DFT results

formula & symmetry & theory & remark & magnetic moment [μ_B/atom] \\
\hline
AlRhCoMn & F4̄3m & r2SCAN & - & 0.00 \\
MnInCl6 & C2 & r2SCAN+U+rVV10 & - & 0.50 \\
ScCoCuF₇ & C222₁ & r2SCAN+U & - & 0.00 \\
Mg₃La₂Ca₂ & Cmmm & r2SCAN & - & 0.00 \\
Th₂AsTe & R3̄m & r2SCAN+rVV10 & - & 0.00 \\
Tm₂Te & P6₃/mmc & PBEsol & 4f moments left out; the magnetic order is undecided & 0.32 \\
In₇Pt₂Ce & I4/mmm & r2SCAN & - & 0.00 \\
CuAgAsO₄ & I4̄ & HSE06 & doubtful: it relaxed to a cell whose proportions differ from the given one's by over 8% & 0.14 \\
TiZrGe₂N₅ & P6̄m2 & r2SCAN & the magnetic order is undecided & 0.00 \\
Ga₃Ba₆O & Cmc2₁ & r2SCAN & - & 0.10 \\
AgMg15Si8O32 & C2/m & r2SCAN0 & the magnetic order is undecided & 0.02 \\
Sc2MnRh9 & P4/mmm & r2SCAN & - & 0.00 \\